{"compound": "MgZnF4", "space_group": "C2/m", "method": "r2SCAN+rVV10", "E_hull [meV per atom]": 122, "E_coh per atom [eV atom⁻¹]": 4.30, "mass density [g/cm³]": 3.92}
{"compound": "yttrium rhodium arsenide YRh6As4", "space_group": "P-6m2", "method": "DFT-r2SCAN", "number of electrons in occupied 4p states per As atom": 3.4, "occupied As 4p band centre relative to E_F [eV]": -5.17}
{"compound": "TbMn4Si2", "space_group": "P42/mnm", "method": "DFT-r2SCAN", "modulus of rigidity [GPa]": 66, "Young modulus [GPa]": 156}
{"compound": "intermetallic La2Zn4Ga3Al", "space_group": "P-4m2", "method": "DFT-r2SCAN", "remark": "metallic, and in good metals electrons carry most of the heat", "B/G": 1.57, "longitudinal acoustic velocity [km/s]": 4.73, "v_t [km/s]": 2.78, "average sound speed v_avg [km/s]": 3.08, "T_Debye [K]": 341, "minimum phonon thermal conductivity [W/(m K)]": 0.79}
{"compound": "Zr6GeBi2", "space_group": "P-62m", "system": "(10-10) facet, 13.2 Å film", "method": "DFT-r2SCAN", "nearest-neighbor distance averaged over all atoms [angstrom]": 2.848, "vertical distance between the film's topmost and bottommost nuclei [angstrom]": 11.32, "minimum nearest-neighbour distance [angstrom]": 2.718}
{"compound": "intermetallic TaAu3Zn2", "space_group": "P4/mmm", "system": "on the lattice of TaCu3Zn2", "method": "vdW-DF-C09", "N(E) within ~0.2 eV of E_F [states/eV per atom]": 0.329}
{"compound": "NaCa2TaO5", "space_group": "Immm", "method": "MACE-MPA-0 (machine-learned potential)", "V/N [Å³/atom]": 14}
{"compound": "Au(SeO3)Cl", "space_group": "P-1", "system": "O interstitial (O(i)), in equilibrium with the phases into which the crystal would decompose", "method": "r2SCAN+rVV10 with HSE06 band edges", "remark": "further charges may be stable", "defect formation energy E^f for a mid-gap Fermi level [eV]": 2.01}
{"compound": "lanthanum scandium germanide LaScGe", "space_group": "Pnma", "method": "DFT-r2SCAN", "heat of formation [eV atom⁻¹]": -0.8}
{"compound": "RbSr3Cu11AuO16", "space_group": "Imm2", "method": "r2SCANh", "remark": "the magnetic order is undecided", "maximum atomic magnetic moment μ_max [Bohr magnetons]": 0.67, "saturation magnetisation μ_0M_s [T]": 0.03, "magnetic energy difference ΔE = E_other − E_FM (lowest-energy other order) [meV per magnetic atom]": -102}
{"compound": "silver zirconium sulfide Ag4ZrS4", "space_group": "I-42m", "method": "DFT-r2SCAN", "maximum polar LO phonon wavenumber [cm-1]": 394}
{"compound": "Nb3SiB", "space_group": "Cmcm", "method": "DFT-r2SCAN", "imaginary dielectric function ε_2 (interband only) at 0.5 eV": 56, "imaginary dielectric function ε_2 (interband only) at 0.75 eV": 44, "imaginary dielectric function ε_2 (interband only) at 1 eV": 42, "imaginary dielectric function ε_2 (interband only) at 1.25 eV": 34, "imaginary dielectric function ε_2 (interband only) at 1.5 eV": 27, "imaginary dielectric function ε_2 (interband only) at 2 eV": 21}
{"compound": "zirconium platinum silicide Zr2PtSi2", "space_group": "Immm", "system": "(100) facet, 3.8 Å film", "method": "PET-MAD-S 1.6 (machine-learned potential)", "E_surf [J m-2]": 2.4}
{"compound": "BaMg3Sn2", "space_group": "C2/m", "method": "r2SCAN with spin–orbit coupling", "remark": "The undoped crystal's own electrons and holes change the coefficient by 10 μV/K or more up to 10²¹ per cm³ at 300 K, up to 10²¹ at 600 K and up to 10²¹ at 900 K, and the second set's often at heavier doping and lower temperature too. Those values hang on the overlap, and on giving electrons and holes the same relaxation time. r2SCAN can close a real gap. HSE06 gives these bands no gap", "largest principal value of the undoped σ/τ tensor at room temperature [×10¹⁸ per Ω m s]": 120, "largest principal value of the undoped σ/τ tensor at 600 K [×10¹⁸ per Ω m s]": 120, "largest principal value of the undoped σ/τ tensor at 900 K [×10¹⁸ per Ω m s]": 130, "σ/τ (no doping, second principal direction, T = 300 K) [×10¹⁸ per Ω m s]": 54, "σ/τ (no doping, second principal direction, T = 600 K) [×10¹⁸ per Ω m s]": 56, "σ/τ (no doping, second principal direction, T = 900 K) [×10¹⁸ per Ω m s]": 62}
{"compound": "Na2Co2(C2O4)3·2H2O", "space_group": "P21/c", "method": "r2SCAN+U+rVV10", "electron band mass [m0]": 19.00}
{"compound": "NaPdIO6", "space_group": "P-31c", "method": "DFT-r2SCAN", "calculated band gap [eV]": 2.1}
{"compound": "Mg6ZnFeO8", "space_group": "P4/mmm", "method": "r2SCAN+U", "spacing between the uppermost valence band and the next one of like spin [eV]": 1.00}
{"compound": "TlCu(SeO4)(OH)", "space_group": "P21/m", "method": "r2SCAN+U", "electric field gradient V_zz at Tl [×10²¹ V/m²]": -11.6, "EFG asymmetry parameter η at the Tl site": 0.19, "electric field gradient V_zz at Cu [×10²¹ V/m²]": -17.3, "EFG asymmetry parameter η at the Cu site": 0.62, "magnitude of C_Q(Cu) [MHz]": 92.0, "Cu NQR frequency ν_NQR (highest line) [MHz]": 48.8}
{"compound": "intermetallic SrCaZn", "space_group": "P4/nmm", "method": "DFT-r2SCAN", "modulus of rigidity [GPa]": 14, "Young modulus [GPa]": 35}
{"compound": "intermetallic Ti5Fe", "space_group": "Cmmm", "method": "PET-OMat-S (machine-learned potential)", "G_Hill [GPa]": 53.27, "VRH-averaged elastic modulus E [GPa]": 139.1, "isotropic Poisson ratio (VRH)": 0.306, "longitudinal wave velocity of the polycrystalline aggregate [km/s]": 6.070, "aggregate shear-wave velocity V_S [km/s]": 3.209, "Debye temperature Θ_D from the average sound velocity [K]": 425.7}
{"compound": "BeSnAsP", "space_group": "I212121", "method": "r2SCAN with spin–orbit coupling", "remark": "The undoped crystal's own electrons and holes change the coefficient by 10 μV/K or more up to 10¹⁸ per cm³ at 900 K, and the second set's often at heavier doping and lower temperature too. Those values hang on the gap, and on giving electrons and holes the same relaxation time. r2SCAN usually makes a gap too narrow. HSE06 gives these bands a gap of 1.33 eV", "intrinsic carrier concentration n_i at T = 600 K [cm^-3]": 3.1e+15, "intrinsic carrier concentration n_i at T = 900 K [cm^-3]": 1.6e+17}
{"compound": "La3AlSn2", "space_group": "Pnma", "method": "DFT-r2SCAN", "electronic density of states N(E_F) with SO coupling [per eV per atom]": 0.53}
{"compound": "alpha-Zn2V2O7", "space_group": "C2/c", "system": "Al atom occupying a Zn lattice site (Al(Zn))", "method": "r2SCAN with HSE06 band edges", "remark": "further charges may be stable", "number of unpaired electrons per defect of charge +1": 0.00, "number of unpaired electrons per defect of charge 0": 1}
{"compound": "Nb2C", "space_group": "Pnnm", "experiment": "NbC0.5 (alloy, orthorhombic): band gap 0 eV (a metal, no gap)", "method": "mBEEF", "calculated band gap [eV]": 0.0}